First-principles data

Calculations on Sr2CaAl7 in P-4m2 with MACE-MPA-0 (machine-learned potential) yield a bulk modulus K of 43 GPa.
Calculations on PdTe in P63mc with r²SCAN yield a bulk modulus K of 52 GPa.